Simulation summary

At the r2SCAN meta-GGA level, InScPt2Ga2 intermetallic in P-3m1, no. 164 (at a pressure of 5 GPa) shows a volume change of -3.970 %.

At the r2SCAN with HSE06 band edges level, the point defect La_{Sr} in Sr2NO6H3 in P-62m, no. 189 (reservoirs: phases into which the host would decompose) (remark: further charges may be stable) shows an E_form (EF at midgap) of 0.33 eV.

According to HSE06 hybrid DFT, the point defect F_{O} in ekanite (ThCa2Si8O20) (on the crystallographic 16k site with (x, y, z) = (0.11, 0.26, 0.92)) has a charge-state transition level (−1/+1) referenced to the VBM of 5.24 eV and a charge-state transition level (−1/+1) under the CBM of 1.55 eV.

According to r2SCAN+rVV10, Rb3TlNp2Se6 (rubidium thallium neptunium selenide) in C2/m, no. 12 has an E(VB) − E(VB−1) in the spin channel of the valence-band maximum of 0.36 eV.

At the DFT (PBEsol) level, Fe5GaSn2 intermetallic in I4/mmm, no. 139 shows an incompressibility of 155 GPa.

At the r2SCAN meta-GGA level, V6CSb in R-3, no. 148 shows a mean atomic volume of 13.3 Å3/atom.

According to PET-MAD-S 1.6 (machine-learned potential), SnZn5Se4Te2 in Pmm2, no. 25 has a mean atomic volume of 22.2 Å3/atom.

At the MS-B86bl level, InGa2AlO6 (indium gallium aluminum oxide) in R-3, no. 148 (remark: doubtful: the cell isn't fully relaxed) shows an electron effective mass m* of 0.26 m0.